DFT results

[r²SCAN + spin-orbit coupling] ordered SnSe₀.₅S₁.₅ (Cm), hole carriers (remark: The undoped crystal's own electrons and holes change the coefficient by 10 μV/K or more up to 10¹⁸ per cm³ at 900 K, and the second set's often at heavier doping and lower temperature too. Those values hang on the gap, and on giving electrons and holes the same relaxation time. r2SCAN usually makes a gap too narrow. HSE06 gives these bands a gap of 1.79 eV): thermoelectric power at 300 K and a carrier density of 1e+18 cm⁻³ = 636 μV K⁻¹, thermoelectric power at 300 K and a carrier density of 1e+19 cm⁻³ = 438 μV K⁻¹, thermoelectric power at 300 K and a carrier density of 1e+20 cm⁻³ = 243 μV K⁻¹, thermoelectric power at 300 K and a carrier density of 1e+21 cm⁻³ = 81 μV K⁻¹
[r²SCAN+rVV10] LuBiTe3 (R3m): shear modulus G = 20 GPa, Young modulus = 50 GPa
[DFT-r2SCAN] SrPtIn (Pnma): averaged Sr self-IFC = 70 N/m, averaged Pt self-IFC = 72 N/m, averaged In self-IFC = 87 N/m
[r²SCAN+D3(BJ)] RbAuSe (Cmcm): static k value = 7.4
[DFT-r2SCAN] Ba₂In₁₅Bi₂ (R3̄m): density of states at the Fermi energy including spin-orbit interaction = 0.46 per eV per atom
[DFT-r2SCAN] 2H-WSe2 (P63/mmc), P on Se's site next to Re on W's site (remark: the donor level of Re_W is probably too deep): binding energy ((P_Se–Re_W)⁰ from P_Se⁻ + Re_W⁺, isolated defects minus complex) = 0.61 eV
[DFT-r2SCAN] Mg₂GaO₂(BO₃) (Pbam), for T = 300 K: cubic force at classical thermal amplitudes (% of harmonic) = 13, Γ_4ph as a percentage of Γ_total for heat-carrying phonons = 5, coherences' conductivity κC as a percentage of total lattice thermal conductivity = 7
[DFT-r2SCAN] Sc₆ZnP₂Se₃ (C2/m): abs. cross section per particle volume (small sphere in water, 400–700 nm) = 19 μm²/μm³, abs. cross section per particle volume (small sphere in water, 700–1350 nm) = 11 μm²/μm³
[DFT-r2SCAN] V₆PdPt (Pm3̄): bare plasma frequency ωpl = 2.51 eV, rms band velocity at the Fermi level = 1.84 ×10⁵ m/s, electrical resistivity times electron MFP = 15.8 ×10⁻¹⁶ Ω m²
[DFT-r2SCAN] NbRhPt (Cmcm): Fermi-level DOS projected onto Nb 4d orbitals (per eV per Nb atom) = 0.99, Fermi-level DOS projected onto Rh 4d orbitals (per eV per Rh atom) = 0.53, Fermi-level DOS projected onto Pt 5d orbitals (per eV per Pt atom) = 0.41
[a learned potential, quasi-harmonic to first order, on a structure that the potential relaxed and DFT didn't] Be₃(BO₃)(CO₃)(OH) (P1): average linear thermal expansion coefficient at 300 K (machine-learning potential) = 4.0 ppm/°C, mean αL (ML potential, 300–1000 K) = 6.7 ppm/°C, mean Grüneisen constant at 300 K using a machine-learned force field = 0.50, MLIP-predicted isochoric thermal pressure coefficient at 300 K = 1.18 MPa/K
[DFT-r2SCAN] Zn₇GaAl₄ (P3̄m1): Fermi-level DOS projected onto Zn 3d orbitals (per eV per Zn atom) = 0.010, Fermi-level DOS projected onto Ga 4s orbitals (per eV per Ga atom) = 0.11, Fermi-level DOS projected onto Ga 4p orbitals (per eV per Ga atom) = 0.22, Fermi-level DOS projected onto Al 3p orbitals (per eV per Al atom) = 0.24
[DFT-r2SCAN] SnBrCl (Pnma): net magnetic moment μ = 0.00 μ_B/atom
[DFT-HSE06] YSc₂Rh₃Ni₆ (C2/m) (remark: doubtful: it relaxed to a cell whose proportions differ from the given one's by over 8%): heat of formation = -0.61 eV per atom
[DFT-r2SCAN] Zn₂Mn₂Nb₂O₉ (P3̄c1): B0 = 167 GPa
[MACE-MPA-0 (machine-learned potential)] CaMnPH (P6₃mc) (remark: not the ground state): heat of formation = -0.61 eV per atom